At the r2SCAN+rVV10 level, ordered Ba0.75Sr0.25Te (Cmmm, orthorhombic) (at T = 300 K) shows a lattice thermal conductivity along the a axis of 6.2 W/(m K), a phonon thermal conductivity along b of 5.5 W/(m K) and a c-axis phonon thermal conductivity kph of 6.6 W/(m K). At the r2SCAN+rVV10 level, YI3 (R-3) (at 300 K) shows a κph of 0.76 W/(m K), an isotope-pure lattice thermal conductivity (LTC) of 0.76 W/(m K), a lattice thermal conductivity κL for 100 nm grains of 0.63 W/(m K), a lattice heat diffusivity of 0.79 mm²/s, a volumetric heat capacity at constant volume of 0.96 MJ/(m³ K) and a heat-capacity-weighted anharmonic linewidth-to-frequency ratio in percent of 2.5. According to r2SCAN meta-GGA, Zr2Ni2InBi (I-42d) (at 300 K) has a lattice thermal conductivity along the a axis of 11 W/(m K), a phonon thermal conductivity along b of 11 W/(m K) and a c-axis phonon thermal conductivity kph of 8.5 W/(m K). According to r2SCAN meta-GGA, Ca4Hf4O11 (Pm, monoclinic) (at T = 300 K) has a κph of 3.4 W/(m K), an isotope-pure lattice thermal conductivity (LTC) of 3.4 W/(m K), a lattice thermal conductivity κL for 100 nm grains of 2.5 W/(m K), a lattice heat diffusivity of 1.4 mm²/s, a volumetric heat capacity at constant volume of 2.52 MJ/(m³ K) and a heat-capacity-weighted anharmonic linewidth-to-frequency ratio in percent of 2.9. According to r2SCAN meta-GGA, IrSn2 (Fm-3m, cubic) (at T = 600 K) (remark: metallic, and in good metals electrons carry most of the heat; by r2SCAN, their part is 49 W/(m K) at 300 K; the lattice part leaves out scattering by electrons, so may be too high) has a κph of 3.2 W/(m K), an isotope-pure lattice thermal conductivity (LTC) of 3.2 W/(m K), a lattice thermal conductivity κL for 100 nm grains of 2.6 W/(m K), a lattice heat diffusivity of 1.7 mm²/s, a volumetric heat capacity at constant volume of 1.91 MJ/(m³ K) and a heat-capacity-weighted anharmonic linewidth-to-frequency ratio in percent of 3.2. At the r2SCAN meta-GGA level, TlPd3O4 (Fm-3m, cubic) (at T = 300 K) shows a κph of 9.3 W/(m K), an isotope-pure lattice thermal conductivity (LTC) of 10 W/(m K), a lattice thermal conductivity κL for 100 nm grains of 7.0 W/(m K), a lattice heat diffusivity of 4.0 mm²/s and a volumetric heat capacity at constant volume of 2.31 MJ/(m³ K). At the r2SCAN meta-GGA level, lanthanum indate (P63cm, hexagonal) (at T = 300 K) shows a lattice thermal conductivity along the a axis of 12 W/(m K), a phonon thermal conductivity along b of 12 W/(m K) and a c-axis phonon thermal conductivity kph of 13 W/(m K). At the r2SCAN meta-GGA level, Sr2BiScO6 (P21/c, monoclinic) (at T = 600 K) shows a lattice thermal conductivity along the a axis of 2.0 W/(m K), a phonon thermal conductivity along b of 1.9 W/(m K) and a c-axis phonon thermal conductivity kph of 2.1 W/(m K). At the r2SCAN+rVV10 level, calcium antimonide (P-3m1, trigonal) (at T = 300 K) shows a κph of 2.1 W/(m K), an isotope-pure lattice thermal conductivity (LTC) of 2.1 W/(m K), a lattice thermal conductivity κL for 100 nm grains of 1.5 W/(m K), a lattice heat diffusivity of 1.8 mm²/s, a volumetric heat capacity at constant volume of 1.19 MJ/(m³ K) and a heat-capacity-weighted anharmonic linewidth-to-frequency ratio in percent of 3.7. According to r2SCAN meta-GGA, tetragonal zirconium oxysulfide (at T = 300 K) has a lattice thermal conductivity along the a axis of 19 W/(m K), a phonon thermal conductivity along b of 19 W/(m K) and a c-axis phonon thermal conductivity kph of 10 W/(m K). At the r2SCAN meta-GGA level, distrontium rhodate (I41/acd, tetragonal) (at T = 600 K) shows a κph of 1.8 W/(m K), an isotope-pure lattice thermal conductivity (LTC) of 1.8 W/(m K), a lattice thermal conductivity κL for 100 nm grains of 1.6 W/(m K), a lattice heat diffusivity of 0.61 mm²/s, a volumetric heat capacity at constant volume of 2.88 MJ/(m³ K) and a heat-capacity-weighted anharmonic linewidth-to-frequency ratio in percent of 7.2. According to r2SCAN meta-GGA, KBa3NbO6 (R-3c, rhombohedral) (at T = 600 K) has a lattice thermal conductivity along the a axis of 1.5 W/(m K), a phonon thermal conductivity along b of 1.5 W/(m K) and a c-axis phonon thermal conductivity kph of 1.6 W/(m K). According to r2SCAN meta-GGA, Ba2CePtO6 (Fm-3m) (at 300 K) has a κph of 5.7 W/(m K), an isotope-pure lattice thermal conductivity (LTC) of 5.7 W/(m K), a lattice thermal conductivity κL for 100 nm grains of 4.5 W/(m K), a lattice heat diffusivity of 2.5 mm²/s, a volumetric heat capacity at constant volume of 2.29 MJ/(m³ K) and a heat-capacity-weighted anharmonic linewidth-to-frequency ratio in percent of 1.8. According to r2SCAN meta-GGA, CAS2 (P-3c1, trigonal) (at T = 300 K) has a lattice thermal conductivity along the a axis of 11 W/(m K), a phonon thermal conductivity along b of 11 W/(m K) and a c-axis phonon thermal conductivity kph of 6.4 W/(m K). In the lab, CaAl2Si2O8 (anorthite, P-1) shows a thermal conductivity of 1.69 W/(m K) (293 K) and a thermal conductivity of 1.68 W/(m K) (average over directions). According to r2SCAN+rVV10, HgInAsSe (R3m, rhombohedral) (at T = 300 K) has a lattice thermal conductivity along the a axis of 1.8 W/(m K), a phonon thermal conductivity along b of 1.8 W/(m K) and a c-axis phonon thermal conductivity kph of 1.0 W/(m K). At the r2SCAN meta-GGA level, Y2InSbO7 (Imma, orthorhombic) (at T = 300 K) shows a κph of 2.7 W/(m K), an isotope-pure lattice thermal conductivity (LTC) of 2.7 W/(m K), a lattice thermal conductivity κL for 100 nm grains of 2.0 W/(m K), a lattice heat diffusivity of 1.1 mm²/s, a volumetric heat capacity at constant volume of 2.51 MJ/(m³ K) and a heat-capacity-weighted anharmonic linewidth-to-frequency ratio in percent of 5.9. According to r2SCAN meta-GGA, BaYInO4 (P21/c, monoclinic) (at T = 300 K) has a lattice thermal conductivity along the a axis of 3.6 W/(m K), a phonon thermal conductivity along b of 3.5 W/(m K) and a c-axis phonon thermal conductivity kph of 3.6 W/(m K). At the r2SCAN+rVV10 level, Sr4PBr5 (C2/m, monoclinic) (at T = 300 K) shows a κph of 1.2 W/(m K), an isotope-pure lattice thermal conductivity (LTC) of 1.2 W/(m K), a lattice thermal conductivity κL for 100 nm grains of 0.97 W/(m K), a lattice heat diffusivity of 1.0 mm²/s, a volumetric heat capacity at constant volume of 1.16 MJ/(m³ K) and a heat-capacity-weighted anharmonic linewidth-to-frequency ratio in percent of 2.5. According to r2SCAN meta-GGA, geikielite (MgTiO3) (R-3) (at 600 K) has a κph of 5.9 W/(m K), an isotope-pure lattice thermal conductivity (LTC) of 5.9 W/(m K), a lattice thermal conductivity κL for 100 nm grains of 4.7 W/(m K), a lattice heat diffusivity of 1.6 mm²/s, a volumetric heat capacity at constant volume of 3.71 MJ/(m³ K) and a heat-capacity-weighted anharmonic linewidth-to-frequency ratio in percent of 4.2. At the r2SCAN+U level, LiMoO2 (R-3m) (at 600 K) shows a κph of 3.4 W/(m K), an isotope-pure lattice thermal conductivity (LTC) of 3.4 W/(m K), a lattice thermal conductivity κL for 100 nm grains of 3.1 W/(m K), a lattice heat diffusivity of 0.90 mm²/s, a volumetric heat capacity at constant volume of 3.82 MJ/(m³ K) and a heat-capacity-weighted anharmonic linewidth-to-frequency ratio in percent of 7.9. According to r2SCAN+rVV10, AgCd2GaSe2S2 (Cm) (at 300 K) has a lattice thermal conductivity along the a axis of 0.76 W/(m K), a phonon thermal conductivity along b of 1.2 W/(m K) and a c-axis phonon thermal conductivity kph of 0.92 W/(m K). At the r2SCAN meta-GGA level, AgScHfS4 (Imma) (at 300 K) shows a lattice thermal conductivity along the a axis of 2.9 W/(m K), a phonon thermal conductivity along b of 2.6 W/(m K) and a c-axis phonon thermal conductivity kph of 2.3 W/(m K). At the r2SCAN meta-GGA level, ordered ZnSe0.5S0.5 (R3m, rhombohedral) (at T = 600 K) shows a κph of 7.7 W/(m K), an isotope-pure lattice thermal conductivity (LTC) of 7.8 W/(m K), a lattice thermal conductivity κL for 100 nm grains of 4.0 W/(m K), a lattice heat diffusivity of 4.0 mm²/s, a volumetric heat capacity at constant volume of 1.92 MJ/(m³ K) and a heat-capacity-weighted anharmonic linewidth-to-frequency ratio in percent of 3.7. At the r2SCAN meta-GGA level, BaHfN2 (P4/nmm, tetragonal) (at T = 300 K) shows a lattice thermal conductivity along the a axis of 7.6 W/(m K), a phonon thermal conductivity along b of 7.6 W/(m K) and a c-axis phonon thermal conductivity kph of 4.2 W/(m K).